NaAu$_2$Ga in Pnma by r²SCAN → magnetic moment per formula unit 0.00 μB